DFT results

Crystal & Space group & Method & Remark & Result \\
\hline
CrOCl & Pmmn, No. 59 & r²SCAN+rVV10 & - & total magnetic moment 3.0 μB per formula unit \\
TiCoRuNb & F$\bar{4}$3m, No. 216 & LAK & not the ground state & net moment 1.73 μB/formula unit \\
Ag$_{3}$K$_{3}$As$_{2}$ & R$\bar{3}$m, No. 166 & r2SCAN & - & magnetic moment 0.00 μB/formula unit \\
GaCuCs$_{5}$Sb$_{3}$ & R3m, No. 160 & r²SCAN+rVV10 & - & total spin moment 0.00 μB per formula unit \\
rock salt SnTe & - & r2SCAN & - & total magnetic moment 0.00 μB/formula unit \\
HfCa$_{4}$GeO$_{8}$ & P2$_{1}$/m, No. 11 & r2SCAN & - & total magnetic moment 0.00 μB per formula unit \\
Pu$_{3}$I$_{3}$Cl$_{5}$ & Amm2, No. 38 & r²SCAN+rVV10 & - & total spin moment 5.36 μB/formula unit \\
Pd$_{5}$NiCo$_{6}$Fe$_{4}$ & P$\bar{1}$, No. 2 & HSE06 & another spin order may be lower & magnetic moment 27.19 μB per formula unit \\